Compound  Symmetry  Method  Result  lab value
NaNbS$_{2}$  P6$_{3}$/mmc  PET-OMAD-S (machine-learned potential)  lowest optical phonon at the zone centre (negative if imaginary) 51.45 cm⁻¹; mean linear thermal expansion coefficient at 300 K 12.07 10⁻⁶/K; thermal expansion coefficient across the c axis at 300 K 5.824 10⁻⁶/K; thermal expansion coefficient along the c axis at 300 K 24.58 10⁻⁶/K; mean Grüneisen parameter at 300 K 1.321; heat capacity at constant pressure at 300 K 89.76 J/(mol K)  -
AlB$_{2}$  P6/mmm  PBEsol, harmonic  ratio of the lowest phonon gap's upper edge to its lower (1 if there is no gap) by PBEsol 1; zero-point energy by PBEsol 93.4 meV per atom; vibrational entropy at 298 K by PBEsol 36.3 J/(mol K); harmonic heat capacity at 298 K by PBEsol 47.7 J/(mol K)  standard entropy 34.73 J/(mol K) (298.15 K), heat capacity 43.64 J/(mol K) (AlB2 type)